First-principles data

With GGA-PBEsol, we obtain for Pt$_{2}$Co (space group Cmcm) a cell volume V (Z = 4) of 164.1 Å³. With GGA-PBEsol, we obtain for H$_{4}$CuO$_{2}$Cl$_{2}$ (space group C2/m) (remark: not the ground state) a cell volume V (Z = 2) of 227.0 Å³. With GGA-PBE, we obtain for HfSiC$_{2}$ (space group P3m1) a cell volume V (12 atoms) of 159.1 Å³. Calculations on stannite Cu2ZnGeSe4 (space group I-42m) with HSE06 yield a cell volume V (16 atoms) of 353.9 Å³ and a volume per atom of 22.12 Å³. Calculations on Sn$_{3}$GeO$_{8}$ (space group C222) with vdW-DF2 yield a cell volume V of 350.5 Å³ and a number of formula units Z of 2. Calculations on arsenic triselenide (space group P2$_{1}$/m) with r²SCAN+D4 yield a cell volume V of 247.0 Å³, a number of atoms in the cell of 10 and a volume per atom of 24.70 Å³. With PET-OMAD-S (machine-learned potential), we obtain for Mo$_{2}$Zr$_{5}$ (space group I4/mmm) a cell volume V of 276.6 Å³ and a number of formula units Z of 2. Calculations on β-cadmium indium selenide (space group I$\bar{4}$) with GGA-PBEsol yield a cell volume V of 394.9 Å³ and a number of formula units Z of 2. With PET-MAD-S 1.6 (machine-learned potential), we obtain for TaTl$_{2}$FrO$_{4}$ (space group I$\bar{4}$2m) a cell volume V (Z = 2) of 366.0 Å³. With r²SCAN, we obtain for Ta$_{3}$Ir$_{4}$HfSr$_{8}$O$_{24}$ (space group P$\bar{1}$) a cell volume V of 508.0 Å³, a number of formula units Z of 1 and a volume per atom of 12.70 Å³. Calculations on Ta$_{2}$YLaO$_{8}$ (space group C2) with GGA-PBE yield a cell volume V (24 atoms) of 319.5 Å³ and a volume per atom of 13.31 Å³. With PET-MAD-S 1.6+D3(BJ) (machine-learned potential), we obtain for Na6SbBi (space group P-6m2) a cell volume V of 231.2 Å³ and a number of formula units Z of 1. Calculations on Fe$_{2}$V$_{3}$LiO$_{8}$ (space group R3m) with PBE+U yield a cell volume V (hexagonal axes) of 461.2 Å³ and a number of formula units Z of 3. With r²SCAN, we obtain for Ra5Rh14B10 (space group Fmmm) a cell volume V (116 atoms) of 1731 Å³. With PET-OMAD-S+D3(BJ) (machine-learned potential), we obtain for strontium orthovanadate (space group R$\bar{3}$m) a cell volume V (hexagonal axes) of 523.2 Å³ and a number of formula units Z of 3. With r²SCAN, we obtain for Ga$_{2}$Hf$_{6}$As (space group P$\bar{6}$2m) a cell volume V (9 atoms) of 175.8 Å³ and a volume per atom of 19.53 Å³. Calculations on RuCo2PdSi8 (space group P4/mmm) with MACE-MPA-0 (machine-learned potential) yield a cell volume V of 169.9 Å³, a number of formula units Z of 1 and a volume per atom of 14.16 Å³. Calculations on nickel monoaluminide (space group P2$_{1}$3) with PET-OMat-S (machine-learned potential) yield a cell volume V of 98.28 Å³ and a number of formula units Z of 4. Calculations on Rh2O3(II)-type alumina with r²SCANh yield a cell volume V (Z = 4) of 164.8 Å³. Calculations on CrSrLi$_{2}$O$_{4}$ (space group P3$_{1}$21) with PBE+U yield a cell volume V of 298.8 Å³ and a number of formula units Z of 3. With GGA-PBEsol, we obtain for Zr3VCo2 (space group Fmm2) a cell volume V (Z = 4) of 388.3 Å³ and a volume per atom of 16.18 Å³. Calculations on BaFe2O4 (space group P6322) with r²SCAN yield a cell volume V (Z = 2) of 224.7 Å³ and a volume per atom of 16.05 Å³. With LDA, we obtain for PtNi (space group Pm$\bar{3}$m) a cell volume V (2 atoms) of 24.99 Å³. Calculations on VZrHfTe$_{6}$ (space group R3) with r²SCAN+D3(BJ) yield a cell volume V (hexagonal axes, Z = 3) of 780.2 Å³. Calculations on LiNaBa$_{2}$Te$_{2}$F$_{2}$ (space group P$\bar{4}$m2) with PET-MAD-S 1.6 (machine-learned potential) yield a cell volume V of 209.9 Å³ and a number of formula units Z of 1. Calculations on BP (space group R-3m) with GFN1-xTB (tight binding) yield a cell volume V (hexagonal axes, Z = 6) of 145.3 Å³. With r²SCAN+rVV10, we obtain for C$_{10}$H$_{10}$CoF$_{6}$O$_{5}$ (space group P$\bar{1}$) a cell volume V of 647.7 Å³ and a number of formula units Z of 2. With r²SCAN+rVV10, we obtain for Cs5TaO4Cl2 (space group No. 38) a cell volume V of 702.0 Å³ and a number of formula units Z of 2. Calculations on Rb2InBrCl2 (space group P4/nmm) with optB86b-vdW yield a cell volume V (Z = 2) of 424.6 Å³. Calculations on InAlZn$_{4}$Sr$_{2}$Si$_{2}$ (space group C2) with OFR2 yield a cell volume V (20 atoms) of 398.2 Å³. Calculations on Ta3Ru (space group Immm) with PET-MAD-S 1.6 (machine-learned potential) yield a cell volume V of 133.9 Å³ and a number of atoms in the cell of 8. Calculations on BeZn3TeS3 (space group Amm2) with r²SCAN yield a cell volume V (Z = 2) of 324.0 Å³.